{"formula": "tetragonal Ba₂La₂Zr₃TiN₁₀", "sg": "I4mm", "xc": "WC", "remark": "doubtful: it includes the strain energy of another functional's geometry", "alloy formation enthalpy from the P4/mmm parent compounds BaLaTi₂N₅ and BaLaZr₂N₅ [meV atom⁻¹]": 2.703}